{"formula": "Ba2LaTaO6", "sg": "Fm-3m", "xc": "PBEsol", "unit cell volume (Z = 4) [Å³]": 646.3, "volume per atom [Å³]": 16.16}
{"formula": "nickel monoaluminide", "sg": "P2_13", "xc": "PW91", "unit cell volume (8 atoms) [Å³]": 99.03}
{"formula": "Li5PS", "sg": "P4/mmm", "xc": "PBEsol", "conventional cell volume [Å³]": 97.07, "number of atoms in the cell": 7, "volume per atom [Å³]": 13.87}
{"formula": "Y4AgGa3", "sg": "P2_1/m", "xc": "r2SCAN", "unit cell volume (Z = 2) [Å³]": 386.6}
{"formula": "HfCrB4", "sg": "Cmmm", "xc": "r2SCAN", "unit cell volume [Å³]": 213.1, "number of atoms in the cell": 24, "volume per atom [Å³]": 8.880}
{"formula": "BaNi3Se4", "sg": "P21/c", "xc": "r2SCAN", "unit cell volume (Z = 8) [Å³]": 1396}
{"formula": "Ti8Al4C3O", "sg": "P6_3/mmc", "xc": "r2SCAN", "volume of the unit cell [Å³]": 433.6, "number of formula units Z": 2, "volume per atom [Å³]": 13.55}
{"formula": "LiCaBi", "sg": "P6_3mc", "xc": "r2SCAN", "unit cell volume [Å³]": 194.2, "number of formula units Z": 2}
{"formula": "SrSb2Te", "sg": "P4/mmm", "xc": "PBEsol", "conventional cell volume (Z = 1) [Å³]": 114.5}
{"formula": "Eu2SnS4", "sg": "Pbam", "xc": "r²SCAN+rVV10", "cell volume V [Å³]": 334.3, "number of formula units Z": 2, "volume per atom [Å³]": 23.88}
{"formula": "LaNiO3", "sg": "Pnma", "xc": "r2SCAN", "volume of the unit cell (Z = 4) [Å³]": 225.6}
{"formula": "AuLi2PSe4", "sg": "I-42m", "xc": "optB88-vdW", "conventional cell volume [Å³]": 380.6, "number of atoms in the cell": 16}
{"formula": "sulfur", "sg": "Pm-3m", "xc": "r2SCAN", "unit-cell volume [Å³]": 16.96, "number of atoms in the cell": 1}
{"formula": "PdNi2", "sg": "I4/mmm", "xc": "PET-OMat-S (machine-learned potential)", "conventional cell volume (6 atoms) [Å³]": 74.36}
{"formula": "PtAgO2", "sg": "C2/m", "xc": "PBEsol", "cell volume V (16 atoms) [Å³]": 207.2, "volume per atom [Å³]": 12.95}
{"formula": "Ni3AgAs3", "sg": "Pm", "xc": "r²SCAN+rVV10", "cell volume (70 atoms) [Å³]": 1021}
{"formula": "Si4SOSe6", "sg": "Cm", "xc": "r²SCAN+D3(BJ)", "unit-cell volume [Å³]": 627.6, "number of formula units Z": 2, "volume per atom [Å³]": 26.15}
{"formula": "CsIS3", "sg": "R3m", "xc": "vdW-DF2", "unit cell volume (hexagonal axes) [Å³]": 539.4, "number of formula units Z": 3, "volume per atom [Å³]": 35.96}
{"formula": "MgInGa4O8", "sg": "F-43m", "xc": "r2SCAN", "conventional cell volume [Å³]": 627.7, "number of atoms in the cell": 56}
{"formula": "CsAuHgS2", "sg": "Cmme", "xc": "r2SCAN", "unit cell volume [Å³]": 591.2, "number of atoms in the cell": 20, "volume per atom [Å³]": 29.56}
{"formula": "Ba2BiSb3O8", "sg": "Cm", "xc": "MACE-MPA-0+D3(BJ) (machine-learned potential)", "volume of the unit cell (Z = 2) [Å³]": 584.7, "volume per atom [Å³]": 20.88}
{"formula": "NiRu3Os6Cu6Zn2H2", "sg": "P3m1", "xc": "r2SCAN", "unit-cell volume (Z = 1) [Å³]": 241.4}
{"formula": "Pt4InSn12", "sg": "Im-3", "xc": "r2SCAN", "unit-cell volume (Z = 2) [Å³]": 856.1}
{"formula": "BaSr2CaSnSeS4", "sg": "Cmc2_1", "xc": "r²SCAN+rVV10", "unit cell volume (40 atoms) [Å³]": 1108}